First-principles data

| crystal | space group | system | method | electronic heat capacity coefficient γ [mJ/(mol K²)] |
|---|---|---|---|---|
| Mg2Zr2Mn | I4/mmm | -1% uniaxial strain along [110] | PBEsol+DMFT | 9.785 |